DFT results

the (1 1 1) FeAl6 surface [Cmcm, orthorhombic] (terminated by Al over Al and Al) was studied in r²SCAN, where its electron work function equals 4.3 eV.